r2SCAN gives Fe₄Ni₁₅Ru (space group P4/mmm) a net moment per formula unit of 25.59 μB.